{"formula": "Hf2Ru5Ga2", "sg": "P-3m1", "xc": "DFT-r2SCAN", "shear modulus of elasticity [GPa]": 99, "elastic modulus [GPa]": 257}
{"formula": "CaCuAs", "sg": "No. 129", "xc": "PET-MAD-S 1.6 (machine-learned potential)", "remark": "without LO-TO splitting", "highest phonon wavenumber at q = 0 (without LO–TO splitting) [cm⁻¹]": 213}
{"formula": "LuRh₄B₄", "sg": "No. 142", "xc": "DFT-r2SCAN", "optical absorption per unit volume of a small spherical particle in water between 400 and 700 nm [μm²/μm³]": 14, "optical absorption per unit volume of a small spherical particle in water between 700 and 1350 nm [μm²/μm³]": 5.6}
{"formula": "Ba3CaTi4O10", "sg": "I4/mmm", "xc": "DFT-r2SCAN", "net magnetic moment μ [μB/atom]": 0.05}
{"formula": "SiSe₂", "sg": "No. 115", "case": "sheet, number of layers: 1", "xc": "rVV10", "hole effective mass (harmonic mean over directions) [m0]": 0.536}
{"formula": "β1-K₂ThF₆", "xc": "DFT-r2SCAN", "K/G": 2.27, "compressional wave velocity [km/s]": 4.00, "transverse sound velocity [km/s]": 2.11, "average sound velocity [km/s]": 2.36, "T_Debye [K]": 279, "minimum lattice contribution to the thermal conductivity [W/mK]": 0.73}
{"formula": "ZrS₂", "sg": "No. 166", "case": "zirconium vacancy (V(Zr)), optimal growth conditions for forming the defect", "xc": "r2SCAN+rVV10 with HSE06 band edges", "remark": "further charges may be stable", "formation energy at the VBM for charge state 0 [eV]": 3.36, "formation energy at the VBM for charge state -1 [eV]": 4.84, "formation energy at the VBM for charge state -2 [eV]": 5.67, "formation energy at the VBM for charge state -3 [eV]": 7.70, "formation energy at the VBM for charge state -4 [eV]": 8.53}
{"formula": "KLaPuBr₆", "sg": "No. 163", "xc": "r2SCAN+U", "Pu 5f orbital occupancy per atom": 5.9, "normalized first moment of the occupied Pu 5f projected density of states about the VBM [eV]": -0.34, "Br 4p orbital occupancy per atom": 5.4, "normalized first moment of the occupied Br 4p projected density of states about the VBM [eV]": -4.80}
{"formula": "Hf₃Co₈Ga", "sg": "No. 160", "xc": "DFT-r2SCAN", "N(EF) including spin-orbit coupling [per eV per atom]": 0.89}
{"formula": "C8H7Cl2N3S", "sg": "P-1", "xc": "r2SCAN+rVV10", "n-type DOS effective mass [m0]": 3.1, "effective density of states in the conduction band at room temperature [per cm³]": 1.4e+20, "energy difference between the first and second conduction bands [eV]": 0.27, "hole mass [m0]": 5.1, "hole DOS mass mdh [m0]": 6.0, "valence band effective density of states Nv at room temperature [per cm³]": 3.6e+20}
{"formula": "Hf8RuTe6", "sg": "Pmmn", "xc": "DFT-r2SCAN", "hafnium 5d density of states at the Fermi energy per eV per hafnium atom": 0.67, "ruthenium 4d density of states at the Fermi energy per eV per ruthenium atom": 0.32, "tellurium 5s density of states at the Fermi energy per eV per tellurium atom": 0.006, "tellurium 5p density of states at the Fermi energy per eV per tellurium atom": 0.099}
{"formula": "HfNb2Cr8Al", "sg": "R3m", "xc": "DFT-r2SCAN", "computed electronic band gap Eg with SOC included [eV]": 0.00}
{"formula": "Cu2MnAsO6", "sg": "P1", "xc": "r2SCAN+U shifted to the HSE06 gap", "n (λ = 589 nm, E at 17° to a)": 2.32, "refractive index at 589 nm at 46° to the c axis": 2.49, "n (λ = 589 nm, E along another direction 46° from c)": 3.13}
{"formula": "K2DyBiS4", "sg": "P2/m", "xc": "r2SCAN+rVV10", "mh* (2° from a) [m0]": 0.43, "mh* along b [m0]": 2.4, "hole effective mass mh* at 2° from the (001) normal [m0]": 7.7}
{"formula": "Ag₃Au₄Sn", "sg": "No. 139", "xc": "DFT-r2SCAN", "mean imaginary part of the interband dielectric function from 800 to 2500 nm": 39}
{"formula": "KCeUS₄", "sg": "No. 74", "xc": "r2SCAN+rVV10", "effective mass of electrons [m0]": 4.30}
{"formula": "BaMg₂Al₂TiSi₂O₁₂", "sg": "No. 5", "xc": "DFT-r2SCAN", "mean atomic volume [Å3/atom]": 12.2}
{"formula": "Ti₃VS₈", "sg": "No. 166", "xc": "r2SCAN+rVV10", "M_tot (monolayer) [μB per formula unit]": 1.05, "monolayer thickness excluding van der Waals radii [Å]": 2.86, "layer strain upon isolation from the bulk [%]": 0.0, "interlayer spacing in the crystal [Å]": 5.94, "shortest distance between atoms in adjacent layers [Å]": 3.64}
{"formula": "Mn3SnO8", "sg": "P63mc", "case": "at 600 K", "xc": "r2SCAN+U", "frequency at which the normalised accumulated lattice thermal conductivity for 100 nm crystallites reaches 50% [cm⁻¹]": 94, "frequency at which the normalised accumulated lattice thermal conductivity for 100 nm crystallites reaches 90% [cm⁻¹]": 274}
{"formula": "LaMg7Ag5", "sg": "Imm2", "xc": "DFT-r2SCAN", "unscreened Drude plasma frequency ħω_p [eV]": 3.83, "minimum principal-axis bare plasma energy ħω_p,min [eV]": 3.69, "lowest plasmon energy [eV]": 9.38, "plasmonic FOM (−Re ε/Im ε) at 633 nm": 1.2, "total solar absorptance of an opaque surface [%]": 24, "fraction of daylight transmitted by a 10-nm-thick film [%]": 35}
{"formula": "CeFe4Sb12", "sg": "Im-3", "xc": "DFT-r2SCAN", "N(EF) including spin-orbit coupling [per eV per atom]": 0.23}
{"formula": "Ba₂NdNbO₆", "sg": "No. 225", "xc": "DFT-r2SCAN", "effective mass of electrons [m0]": 0.70}
{"formula": "ordered Ta₂V₃Ge₀.₅Si₀.₅", "sg": "No. 164", "case": "-1% (0001) biaxial strain", "xc": "PET-OMAD-S (machine-learned potential)", "energy difference ΔE with respect to the unstrained lattice [meV atom⁻¹]": 2.766, "⟨σ∥⟩ (tension positive) [GPa]": -3.125}
{"formula": "ScTi", "sg": "No. 187", "case": "1:1 superlattice", "xc": "DFT (LDA)", "mean atomic volume [Å3/atom]": 18.9}